Computed values

compound & space group & theory & remark & result \\
\hline
Sc$_5$Hf$_3$As$_8$ (scandium hafnium arsenide) & #166 & r²SCAN & metallic, and in good metals electrons carry most of the heat & B/G 1.50; longitudinal sound velocity 5.35 km/s; transverse elastic wave velocity v$_t$ 3.18 km/s; average speed of sound 3.52 km/s; Debye temperature T$_D$ 385 K; minimum lattice thermal conductivity κ$_{min}$ 0.88 W/(m·K) \\
RuAs$_2$(101) [Pnnm] grown on BaO(100) [Fm$\bar{3}$m] & - & r2SCAN+rVV10 & - & work of separation 0.888 J/m^2; shortest nearest-neighbor distance across the interface 1.89 Å; interfacial dipole shift 3.14 eV \\